Simulation summary

We ran r2SCAN+U on MnGeF6 in R-3 and found that its magnetic moment is 0.00 Bohr magnetons per atom. We ran hybrid DFT (HSE06) on a complex of an indium-for-gallium substitution and an aluminum-for-gallium substitution ($\mathrm{In_{Ga}}$–$\mathrm{Al_{Ga}}$) in monoclinic Ga$_{2}$O$_{3}$ and found that its pairing energy for Fermi level at the host's own trapped hole's level (positive = bound) is 0.03 eV, its pairing energy for E$_{F}$ = E$_{v}$ + E$_{g}$/2 (positive = bound) is 0.03 eV, its pairing energy for n-type limit, E$_{F}$ = E$_{c}$ (positive = bound) is 0.03 eV and its pairing energy for neutral pair from neutral constituents (positive = bound) is 0.03 eV. We ran r2SCAN+U on Li$_{7}$Co$_{5}$O$_{12}$ in P-1, triclinic and found that its conduction-band effective mass is 12.00 m₀. When LaY7Sc2 in Immm is calculated with DFT (r2SCAN), the NN Y–Sc separation is 3.17 Å, the NN La–Y separation is 3.39 Å and the nearest-neighbour Y–Y distance is 3.51 Å.